First-principles data

Formula & Symmetry & Theory & Remark & Result \\
\hline
rhombohedral Lu2AlCr6N9 & R-3, #148 & HSE & - & volume of the unit cell (hexagonal axes, Z = 3) 528.1 Å³ \\
EuGe2-type calcium disilicide & P-3m1, #164 & PET-MAD-S 1.6 (machine-learned potential) & - & cell volume V 63.92 Å³; number of formula units Z 1; volume per atom 21.31 Å³ \\
rhombohedral As10Te3 & R-3m, #166 & rev-vdW-DF2 & - & conventional cell volume (hexagonal axes) 937.7 Å³; number of formula units Z 3; volume per atom 24.04 Å³ \\
tetragonal CIN & P4/nmm, #129 & r2SCAN+D3(BJ) & - & cell volume 163.1 Å³; number of formula units Z 2 \\
trigonal Rh2Ag & P-3m1, #164 & rMS-RPBEl & - & unit cell volume 44.28 Å³; number of formula units Z 1; volume per atom 14.76 Å³ \\
B8 iron(II) oxide & P6_3/mmc, #194 & PET-OMat-S (machine-learned potential) & doubtful: it relaxed to a cell whose proportions differ from the given one's by over 8% & unit cell volume (Z = 2) 42.47 Å³; volume per atom 10.62 Å³ \\
YNiIn & Pnma & PET-OMat-S (machine-learned potential) & - & conventional cell volume (Z = 4) 243.9 Å³; volume per atom 20.32 Å³ \\
BaMg2Rh2 & I4/mmm & r²SCAN & - & unit cell volume 219.6 Å³; number of formula units Z 2; volume per atom 21.96 Å³ \\
cubic Ru5Ni3 & Im-3m, #229 & GGA-PBEsol & - & unit-cell volume (Z = 2) 199.5 Å³; volume per atom 12.47 Å³ \\
monoclinic PtSnMoS6 & C2, #5 & r2SCAN+rVV10 & - & unit-cell volume 377.1 Å³; number of formula units Z 2; volume per atom 20.95 Å³ \\
hexagonal Hf6CoSb2 & P-62m, #189 & r²SCAN & - & conventional cell volume 183.6 Å³; number of atoms in the cell 9 \\
orthorhombic Rh5Si2B & Pbam, #55 & r²SCAN & - & cell volume V (16 atoms) 200.3 Å³ \\